Formula	Symmetry	Functional	Remark	Maximum magnetic moment on an individual atom [μ_B]	net magnetization [T]	Energy gain of the FM state over the most stable alternative spin configuration [meV per magnetic atom]
LiNiNbO4	P4322	r2SCAN+U	the magnetic order is undecided	1.70	0.31	0.0